Simulation summary

Calculations on substitutional lithium on the strontium site in B2MgO5Sr in P21/c with HSE06 (remark: further charges may be stable) yield a (0/−) defect level above the top of the valence band of 0.90 eV and a (0/−) defect level below the bottom of the conduction band of 5.72 eV. Calculations on interstitial hydrogen in BiCr4O14Rb in P21/c with HSE06 yield a (+/0) defect level above the top of the valence band of 1.87 eV and a (+/0) defect level below the bottom of the conduction band of 1.55 eV. With r²SCAN with HSE06 band edges, we obtain for substitutional lithium on the zinc site in Dy2S4Zn in Pnma (remark: further charges may be stable; 4f levels left out) a (0/−) defect level above the top of the valence band of 0.40 eV and a (0/−) defect level below the bottom of the conduction band of 2.92 eV. With HSE06, we obtain for substitutional carbon on the phosphorus site in Al2InP3 in Cc (position 4a, x/a = 0.11, y/b = 0.42, z/c = 0.37) a (0/−) defect level above the top of the valence band of 0.07 eV and a (0/−) defect level below the bottom of the conduction band of 2.25 eV. Calculations on the actinium self-interstitial in AcCl3 (actinium(III) chloride) in P63/m with DD-RSH-CAM (remark: further charges may be stable) yield a (3+/+) defect level above the top of the valence band of 6.21 eV, a (3+/+) defect level below the bottom of the conduction band of 1.75 eV, a (+/0) defect level above the top of the valence band of 7.09 eV, a (+/0) defect level below the bottom of the conduction band of 0.86 eV, a (0/−) defect level above the top of the valence band of 7.43 eV and a (0/−) defect level below the bottom of the conduction band of 0.52 eV. Calculations on Li on Ca's site in Sr6CaHf(BO3)6 in R-3 with DD-RSH-CAM yield a (2+/+) defect level above the top of the valence band of 0.86 eV, a (2+/+) defect level below the bottom of the conduction band of 7.70 eV, a (+/−) defect level above the top of the valence band of 2.57 eV and a (+/−) defect level below the bottom of the conduction band of 6.00 eV. With HSE06, we obtain for Zr on In's site in zinc-blende InAs in F-43m (remark: further charges may be stable) a (+/0) defect level above the top of the valence band of 0.43 eV and a (+/0) defect level below the bottom of the conduction band of 0.00 eV. Calculations on Ge on As's site in As2SeS2 in P21/c (site 4e at 0.29 0.67 0.98) with DD-RSH-CAM yield a (+/0) defect level above the top of the valence band of 0.55 eV, a (+/0) defect level below the bottom of the conduction band of 1.41 eV, a (0/−) defect level above the top of the valence band of 0.90 eV and a (0/−) defect level below the bottom of the conduction band of 1.06 eV.